First-principles data

We ran r²SCAN+rVV10 on melt-quenched amorphous Se41Ge23As18Te18 (remark: a learned potential made the glass; this method failed its lab check; its conductivities tend to be low) and found that its Allen-Feldman thermal conductivity (600 K) is 0.138 W/(m K).

We ran rSCAN on ordered Hf0.5Zr0.5TiGe (P4mm, No. 99) ((1,1) superlattice) and found that its calculated band gap is 0.00 eV.

When C4H12N2O8SeU (C2/m) is calculated with r²SCAN+rVV10, the nearest neighbours (H–C) is 1.09 Å, the nearest neighbours (N–O) is 1.22 Å, the nearest neighbours (N–C) is 1.49 Å, the nearest neighbours (O–Se) is 1.69 Å and the nearest neighbours (U–O) is 1.79 Å.

When NiCo3 (I4/mmm, No. 139) (j: 0.45, double counting: fixed, bands: pbesol, kelvin: 600) is calculated with PBEsol+DMFT at 600 K with J = 0.45 eV and a fixed double counting, the magnetic ions' share of the states at the poorer edge of the gap by DMFT, taken as 0 if there is no gap or a wide band sets it is 0.00 %.